| compound | space group | case | theory | remark | result | observed |
|---|---|---|---|---|---|---|
| CrHf4N5 | R-3m | - | r2SCAN, for the best-conducting or the mean polarisation | above a zero of ε1 at 3.12 eV that is too damped to count | lowest plasmon energy (best-conducting or mean polarization) 16.05 eV | - |
| AgMn2GaTe4 | I-42m | on the lattice of AgMn2InTe4 | DFT-r2SCAN | - | lowest zone-centre optic mode frequency (negative when imaginary) 42.16 cm^-1 | - |
| Na2MgPbSe4 | I-4 | at 1 GPa | DFT-PBEsol | doubtful: it relaxed to a cell whose proportions differ from the given one's by over 8% | lowest zone-centre optic mode frequency (negative when imaginary) 48.25 cm^-1 | - |
| MgTe2O5 | Pbcn | chlorine replacing oxygen, site 8d at 0.19 0.21 0.18, in the growth that favours it most | r2SCAN with HSE06 band edges | - | midgap formation energy 1.98 eV | - |
| Re3B | Cmcm | - | vdW-DF3-opt2 | from a calculation that gave no moduli | elastic stiffness constant C11 601 GPa; elastic stiffness constant C12 273 GPa; elastic stiffness constant C13 268 GPa; elastic stiffness constant C33 565 GPa; elastic stiffness constant C44 -53.2 GPa; elastic stiffness constant C66 236 GPa | - |
| K2NH5 | Cm | - | HSE06+BSE | - | binding energy of the lowest Q = 0 exciton 1.446 eV; lowest bright exciton energy 3.471 eV; BSE refractive index at 589 nm 1.905 | - |
| KGaO2 (potassium metagallate) | Pbca | - | DFT-r2SCAN | - | distance to the convex hull 0.0 meV per atom; cohesive energy E_c 4.39 eV per atom; volumetric mass density 3.89 g/cc | density 3.78 g/cm³ |
| Mg2Pt5ZnSi2 | P4/mbm | - | DFT-r2SCAN | - | Pt–Si nearest-neighbor distance 2.42 Å; Mg–Si nearest-neighbor distance 2.62 Å; Pt–Zn nearest-neighbor distance 2.68 Å | - |
| PbLa2I2 | P-3m1 | - | r2SCAN+rVV10 | - | distance to the convex hull 0.0 meV per atom; cohesive energy E_c 4.27 eV per atom; volumetric mass density 6.05 g/cc; formation energy per atom including spin-orbit coupling -1.385 eV per atom | - |
| UOBr | R-3m | - | r2SCAN+rVV10 | - | average Bader charge of U 2.07 e; average Bader charge of O -1.39 e; average Bader charge of Br -0.68 e | - |
| NH6AsO4 | I-42d | - | DFT-r2SCAN | - | pressure derivative of the band gap 58.6 meV/GPa; computed band-gap deformation potential dE_g/d ln V -1.24 eV; computed slope of the minimum direct gap vs. ln(V/V_0) -1.43 eV; B 21.2 GPa | - |
| In2Sn25S51 | P3 | - | HSE06+D3 | - | computed band-gap energy 0.60 eV | - |